| compound | space group | case | experimental value | method | remark | result |
|---|---|---|---|---|---|---|
| rhombohedral SnCuAsSe | R3m | in the CuGeAsSe lattice | - | SevenNet-l3i5 (machine-learned potential) | - | lowest zone-centre optic mode frequency (negative when imaginary) 24.67 1/cm |
| orthorhombic TlTeF₅ | Pnma | - | - | r²SCAN+rVV10 | - | me* 1.30 mₑ |
| hexagonal strontium osmium oxide (SrOs₂O₆) | P6₃/mcm | - | - | DFT (PBEsol) | - | elastic tensor component C44 28.16 GPa; polycrystalline Poisson's ratio ν (Hill average) 0.357; longitudinal wave velocity of the polycrystalline aggregate 4.397 km/s; transverse sound velocity vt of the polycrystalline aggregate 2.072 km/s; θD from elastic constants 288.3 K |
| orthorhombic intermetallic Sc₃MnGa₂ | Cmmm | - | - | DFT (r2SCAN) | - | σ_abs/V for a small spherical nanoparticle in water at λ = 400–700 nm 15 μm²/μm³; σ_abs/V for a small spherical nanoparticle in water at λ = 700–1350 nm 6.7 μm²/μm³ |
| tetragonal zinc tungstate | I4₁/a | - | ZnWO4 (P2/c): static permittivity 16.6 | DFT (PBEsol) | - | static dielectric constant ε0 29.5 |
| tetragonal MnBa₂Se₂F₂ | P4̄m2 | - | - | r²SCAN and HSE06 | - | optical permittivity ε_opt 4.24; lattice contribution to the static dielectric constant 6.25; refractive index 2.06; birefringence 0.184; electronic zero-frequency reflectivity R(0) 0.120; αel 20.9 Å³ per formula unit |
| cubic barium rhodium zirconium oxide (Ba₂RhZrO₆) | Fm3̄m | - | - | DFT (r2SCAN) | - | ΔEf -2.73 eV atom⁻¹ |
| tungsten molybdenum oxide (WMo₂O₈) | - | neutral O vacancy (2-fold site) in a sheet, 33-atom supercell, referenced to the pure elements | - | optPBE-vdW | doubtful: it includes the strain energy of another functional's geometry | defect formation energy 4.61 eV |
| orthorhombic zinc tin phosphide (ZnSnP₁₄) | Pnma | electrons | - | r²SCAN + SOC | - | absolute Seebeck coefficient S(T = 300 K) at doping level N = 1e+18 cm⁻³ -623 μV/K; absolute Seebeck coefficient S(T = 300 K) at doping level N = 1e+19 cm⁻³ -425 μV/K; absolute Seebeck coefficient S(T = 300 K) at doping level N = 1e+20 cm⁻³ -228 μV/K; absolute Seebeck coefficient S(T = 300 K) at doping level N = 1e+21 cm⁻³ -59 μV/K |
| cubic intermetallic TiNb₄Mo₃ | Im3̄m | - | - | DFT (r2SCAN) | - | K0 200 GPa |
| cubic intermetallic PuSn₃ | Pm3̄m | 119Sn Mössbauer spectrum | - | DFT (r2SCAN) | - | Sn Mössbauer ΔEQ -1.49 mm/s; Vzz at the Sn nucleus 18.0 ×10²¹ V/m² |
| cubic ordered ScSe₀.₇₅S₀.₂₅ | Pm3̄m | - | - | DFT (r2SCAN) | - | theoretical bandgap energy 0.00 eV |
| tetragonal intermetallic ZrNi₂Ir | P4/mmm | - | - | DFT (r2SCAN) | - | worst-axis ρ0λ 16.0 ×10⁻¹⁶ Ω m²; spin polarization of the current -4 % |
| amorphous silicon barium oxide (Si₀.₆₇Ba₀.₃₃O₁.₆₇) | - | - | - | r²SCAN+rVV10 | a learned potential made the glass | material density 3.705 g/cm^3; Young's modulus (Y) 58.799 GPa; average cation coordination number 5.250; average bond distance 2.212 angstrom; formation energy -3.134 eV atom⁻¹ |
| Cmcm Pd3Te2(010) on Pbca PdS2(001) | - | - | - | r²SCAN+rVV10 | - | shortest interatomic distance across the interface 2.35 angstrom; interface dipole potential -0.0250 eV |
| rhombohedral BaTiO₃(112̄0)/InGaAs₂(100) [zincblende (110)] stack | - | - | - | r²SCAN+rVV10 | - | work of separation 1.08 J/m^2; shortest interatomic distance across the interface 1.97 angstrom; interface dipole potential -2.18 eV |